{"formula": "BaPr2Sc2O7", "sg": "P4_2/mnm, tetragonal", "xc": "HSE", "remark": "4f levels left out", "calculated direct band gap [eV]": 5.27}
{"formula": "Rb2AgHg2Cl8", "sg": "C2/m, monoclinic", "xc": "HSE", "calculated direct band gap [eV]": 1.68, "calculated band gap including spin-orbit coupling [eV]": 1.67}
{"formula": "PIO4", "sg": "C2/c, monoclinic", "xc": "HSE", "calculated direct band gap [eV]": 4.09, "calculated band gap including spin-orbit coupling [eV]": 4.03, "calculated smallest same-k valence-to-conduction gap with SOC [eV]": 4.09}
{"formula": "CsUPuO6", "sg": "Imma, orthorhombic", "xc": "r²SCAN+U", "calculated direct band gap [eV]": 1.40, "calculated band gap including spin-orbit coupling [eV]": 1.25}